compound & symmetry & case & method & result \\
\hline
rhombohedral InLaS$_2$ & R$\bar{3}$m, no. 166 & (0001) plane strained biaxially by -1.5% & hybrid DFT (HSE06) & theoretical E$_g$^dir 2.647 eV; direction-averaged hole mass m$_h$ (harmonic mean) 0.347 m_0; total energy per atom referenced to zero strain 3.357 meV atom⁻¹; ⟨σ$_∥$⟩ (tension positive) -1.198 GPa \\
monoclinic Hf$_2$NiSi & P2$_1$/m, no. 11 & - & DFT (r2SCAN) & optical absorption per unit volume of a small spherical particle in water between 400 and 700 nm 19 μm²/μm³; optical absorption per unit volume of a small spherical particle in water between 700 and 1350 nm 6.4 μm²/μm³ \\
orthorhombic AgBiNpS$_4$ & Imma, no. 74 & - & r2SCAN+rVV10 & total magnetic moment per atom 0.00 μB/atom \\
monoclinic Nd$_2$Rb$_2$S$_6$U & C2/m, no. 12 & - & r2SCAN+rVV10 & formation enthalpy -2.02 eV atom⁻¹ \\